monoclinic SrMgPO<sub>4</sub>F (space group C2/c) was studied in HSE06 hybrid DFT, where its lowest zone-center optical phonon frequency (negative if imaginary) equals 51.05 cm-1.

monoclinic Na<sub>2</sub>BaRuF<sub>8</sub> (space group P2/m) was studied in r2SCAN meta-GGA, where its closest Ru–F contact distance equals 1.89 Å, its closest Na–F contact distance equals 2.28 Å and its closest Ba–F contact distance equals 2.55 Å.

tetragonal Ag<sub>3</sub>RuO<sub>4</sub> (space group P4<sub>1</sub>22) was studied in r2SCAN meta-GGA, where its convex hull distance ΔE<sub>hull</sub> equals 16 meV/atom, its E<sub>coh</sub> equals 3.82 eV per atom and its density ρ equals 7.60 g cm⁻³.

Within r2SCAN meta-GGA, monoclinic CsSbS<sub>2</sub> (space group P2<sub>1</sub>/c) is found to have a heat of formation of -0.9 eV per atom.

rhombohedral SnS<sub>2</sub> (space group R-3m) was studied in SevenNet-l3i5+D3(BJ) (machine-learned potential), where its volume equals 23 Å^3/atom.

Within r2SCAN+U, tetragonal KCoO<sub>2</sub> (space group I-42d) is found to have a Bader volume averaged over K sites of 18.2 Å³, a Bader volume averaged over Co sites of 9.9 Å³ and a Bader volume averaged over O sites of 15.5 Å³.

triclinic C<sub>10</sub>H<sub>8</sub>BiCl<sub>3</sub>N<sub>2</sub> (space group P-1) was studied in r2SCAN+rVV10, where its elastic stiffness C44 equals 4.0 GPa, its elastic stiffness C55 equals 2.4 GPa, its elastic stiffness C66 equals 41.8 GPa, its elastic stiffness C14 equals 0.9 GPa, its elastic stiffness C15 equals -0.2 GPa and its elastic stiffness C16 equals 31.9 GPa.

orthorhombic NbVS<sub>4</sub> (space group Cmm2) was studied in r2SCAN+rVV10 (remark: has imaginary modes), where its most imaginary phonon frequency equals -21 cm-1, its ω<sub>max</sub> equals 419 cm-1 and its frequency of the highest longitudinal optical (LO) mode at the Γ point equals 411 cm-1.

monoclinic MgCdZn<sub>2</sub>Te<sub>3</sub>S (space group Cm) was studied in SevenNet-0+D3(BJ) (machine-learned potential), where its Hill shear modulus equals 12.23 GPa, its E<sub>Hill</sub> equals 33.79 GPa, its maximum phonon frequency at Γ (simulation cell) equals 321.1 cm-1, its enthalpy of mixing ΔH<sub>mix</sub> from the Cm end members MgCdZn<sub>2</sub>S<sub>4</sub> and MgCdZn<sub>2</sub>Te<sub>4</sub> equals 34.21 meV/atom, its Poisson's ratio ν<sub>H</sub> in the Hill approximation equals 0.381 and its polycrystalline longitudinal sound velocity equals 3.562 km s⁻¹.

Within r2SCAN meta-GGA, La3AgSiS7 (space group P63) is found to have a root mean square atomic displacement (S, ∥ c, 298 K) of 0.092 Å and a 298 K rms displacement ⟨u_⊥c²⟩^(1/2) of sulfur atoms of 0.093 Å.

BiCrS2 (space group R-3m) was studied in r2SCAN meta-GGA, where its total DOS at the Fermi energy calculated with SOC equals 0.15 per eV per atom.

Within r2SCAN meta-GGA, a (100) slab of orthorhombic FeCo<sub>5</sub>Ga<sub>6</sub> (space group Immm) is found to have an electron work function of 4.7 eV.

triclinic C<sub>20</sub>H<sub>20</sub>MnN<sub>2</sub>O<sub>8</sub> (space group P-1) was studied in r2SCAN+rVV10, where its magnetic moment per atom equals 0.1 μB per atom.

Within r2SCAN meta-GGA, Ni substituting for Pd in Y2Pd2In (space group P4/mbm) (1 in 12) is found to have a substitution energy E<sub>sub</sub> of 1.1 eV.

monoclinic LiVMoO<sub>4</sub>Cl (space group P2<sub>1</sub>/m) was studied in r2SCAN+U shifted to the HSE06 gap, where its calculated E<sub>onset</sub> − E<sub>g</sub> equals 0.01 eV, its energy at which direct absorption first reaches 10 per micrometre equals 2.17 eV, its optical absorption coefficient for vertical transitions at a wavelength of 589 nm equals 1.6 per μm and its photovoltaic efficiency limit of a 0.5 μm film from direct optical transitions equals 22.4 %.

Within HSE06 hybrid DFT, a (100) slab of orthorhombic ordered Hg<sub>0.5</sub>Zn<sub>0.5</sub>S (space group Pmc2<sub>1</sub>) (outermost layer HgS, subsurface ZnS, from the bulk band edges) is found to have a VBM depth below vacuum of 6.2 eV.

Within r2SCAN meta-GGA, orthorhombic SrCaAl<sub>4</sub>O<sub>8</sub> (space group Imm2) (temperature: 600 K) is found to have a frequency ω at which the normalized cumulative κ<sub>L</sub> of 100 nm grains reaches 50% of 141 cm-1 and a frequency ω at which the normalized cumulative κ<sub>L</sub> of 100 nm grains reaches 90% of 706 cm-1.

Within r2SCAN meta-GGA, inverse spinel Zn<sub>2</sub>SnO<sub>4</sub> (space group Imma) is found to have a mean linear thermal expansivity at 1000 K of 9.2 10⁻⁶/K and a mean linear thermal expansivity at 1300 K of 9.3 10⁻⁶/K.

A (001) slab of triclinic Rb<sub>2</sub>Ni(H<sub>2</sub>P<sub>2</sub>O<sub>7</sub>)<sub>2</sub>·2H<sub>2</sub>O (space group P-1) (outermost layer O, subsurface HO, from the bulk band edges) was studied in r2SCAN+U, where its VBM depth below vacuum equals 7.5 eV.

Within r2SCAN meta-GGA, orthorhombic Zr<sub>7</sub>Co<sub>2</sub>Au<sub>2</sub> (space group Imm2) is found to have a plasma energy ħω_p of 2.41 eV, an RMS Fermi velocity of 2.40 ×10⁵ m/s, a figure of merit ρ<sub>0λ</sub> of 22.3 ×10⁻¹⁶ Ω m², a minimum plasma frequency of 1.48 eV, a ħω_p (max) of 3.54 eV and a resistivity × MFP along the best axis of 10.8 ×10⁻¹⁶ Ω m².

trigonal Hf<sub>2</sub>(CN<sub>2</sub>)N<sub>2</sub> (space group P-3m1) was studied in r2SCAN meta-GGA, where its heat of formation equals -1.3 eV per atom.

Within r2SCAN meta-GGA, monoclinic SrLa<sub>2</sub>PtO<sub>6</sub> (space group P2<sub>1</sub>/c) is found to have an electron effective mass of 2.10 m₀.

An Y-on-Ru substitution (Y<sub>Ru</sub>) in CsCl-type RuAl (1-in-16 replacement) was studied in HSE06 hybrid DFT, where its substitution energy E<sub>sub</sub> equals 1.2 eV.

monoclinic BaBiCuSe<sub>3</sub> (space group P2<sub>1</sub>/m) was studied in r2SCAN+rVV10, where its convex hull distance ΔE<sub>hull</sub> equals 14 meV/atom, its E<sub>coh</sub> equals 3.87 eV per atom, its density ρ equals 6.46 g cm⁻³ and its ΔH<sub>f</sub> (incl. SOC) equals -0.985 eV per atom.

Within r2SCAN meta-GGA, Au8Sn2Si (space group C2/m) is found to have a reflectance at 450 nm of 63 %, a reflectance at 550 nm of 73 %, a reflectance at 633 nm of 75 % and a reflectance at 650 nm of 75 %.

P4/mmm MnPt(001) on P4/nmm BiOCl(001) was studied in r2SCAN+rVV10, where its shortest interatomic distance across the interface equals 2.60 Å.

Within r2SCAN meta-GGA, Rb2U2O7 (space group P21/c) is found to have an electron effective mass of 6.90 m₀.

monoclinic MoP<sub>5</sub>O<sub>15</sub> (space group P2<sub>1</sub>/m) was studied in r2SCAN+U+rVV10, where its convex hull distance ΔE<sub>hull</sub> equals 112 meV/atom and its density ρ equals 2.72 g cm⁻³.

Within r2SCAN meta-GGA, K4IrO5 (space group I4) is found to have a Bader volume averaged over K sites of 19.7 Å³, a Bader volume averaged over Ir sites of 13.6 Å³ and a Bader volume averaged over O sites of 16.3 Å³.

glassy Si-Mg-O-N (cation ratio Si:Mg = 93:7, N/(N+O) = 0.4) was studied in r2SCAN+rVV10 (remark: a learned potential made the glass), where its density ρ equals 2.65 g cm⁻³.

Within r2SCAN meta-GGA, triclinic Bi<sub>3</sub>InTa<sub>4</sub>O<sub>16</sub> (space group P1) is found to have an electron effective mass at 6° from the a axis of 1.5 m₀, an effective mass of electrons (3° from the normal to the a–c plane) of 2.1 m₀ and an electron effective mass in a direction tilted 7 degrees from the c axis of 3.1 m₀.

Within r2SCAN+rVV10, a (001) slab of chalcopyrite ZnSnAs<sub>2</sub> (space group I-42d) is found to have a surface energy of 0.9 J m-2.